Computed values

According to r2SCAN+U, ZnNiSnF6 in P312 (remark: has imaginary modes) has a most imaginary phonon frequency of -20 cm-1, a highest phonon frequency of 462 cm-1 and a highest longitudinal phonon frequency at gamma of 453 cm-1.
At the r²SCAN level, Y5Ta2O12 in C2/m (remark: has imaginary modes) shows a most imaginary phonon frequency of -273 cm-1.
At the r2SCAN+U level, MnGa2MoO8 in Cmmm (remark: has imaginary modes) shows a most imaginary phonon frequency of -100 cm-1 and a highest phonon frequency of 845 cm-1.
At the r2SCAN+rVV10 level, ZrTe5 in Cm (remark: has imaginary modes) shows a most imaginary phonon frequency of -18 cm-1, a highest phonon frequency of 227 cm-1 and a highest longitudinal phonon frequency at gamma of 223 cm-1.
According to r2SCAN+rVV10, hexagonal K3Sb (remark: has imaginary modes) has a most imaginary phonon frequency of -16 cm-1, a highest phonon frequency of 147 cm-1 and a highest longitudinal phonon frequency at gamma of 147 cm-1.
According to r2SCAN+U, BaAgNiF6 (barium silver nickel fluoride) in C2 (remark: has imaginary modes) has a most imaginary phonon frequency of -41 cm-1, a highest phonon frequency of 475 cm-1 and a highest longitudinal phonon frequency at gamma of 475 cm-1.
At the r²SCAN level, ZrP2O7 in Pa-3 (remark: has imaginary modes) shows a most imaginary phonon frequency of -83 cm-1 and a highest phonon frequency of 1287 cm-1.
At the r²SCAN level, intermetallic MnFe6Al5 in Cmmm (remark: has imaginary modes) shows a most imaginary phonon frequency of -37 cm-1 and a highest phonon frequency of 393 cm-1.
At the r2SCAN+U level, Ba2CoPdO6 (barium cobalt palladium oxide) in C2/m (remark: has imaginary modes) shows a most imaginary phonon frequency of -431 cm-1.
At the r2SCAN+rVV10 level, TlGa3Cl8 (thallium gallium chloride) in C2/m (remark: has imaginary modes) shows a most imaginary phonon frequency of -37 cm-1 and a highest phonon frequency of 394 cm-1.
According to r²SCAN, LaInO3 in R-3c (remark: has imaginary modes) has a most imaginary phonon frequency of -80 cm-1 and a highest phonon frequency of 647 cm-1.
According to r2SCAN+U, La2ZnCrO6 in P-1 (remark: has imaginary modes) has a most imaginary phonon frequency of -57 cm-1 and a highest phonon frequency of 709 cm-1.
At the r²SCAN level, Ba4Bi3O10 (barium bismuth oxide) in I4/mmm (remark: has imaginary modes) shows a most imaginary phonon frequency of -414 cm-1.
According to r2SCAN+rVV10, SrYCuTeS2 in Cmcm (remark: has imaginary modes) has a most imaginary phonon frequency of -23 cm-1, a highest phonon frequency of 303 cm-1 and a highest longitudinal phonon frequency at gamma of 303 cm-1.
At the r²SCAN level, AgAsSe in P21 (remark: has imaginary modes) shows a most imaginary phonon frequency of -19 cm-1.
According to r²SCAN, SrZrSiO5 in C2/c (remark: has imaginary modes) has a most imaginary phonon frequency of -30 cm-1, a highest phonon frequency of 986 cm-1 and a highest longitudinal phonon frequency at gamma of 978 cm-1.